Calculated properties

HfIrPdGa [F-43m], 193Ir Mössbauer spectrum / r2SCAN / isomer shift against Ir metal (Ir) 0.95 mm/s / quadrupole splitting (Ir) 0.00 mm/s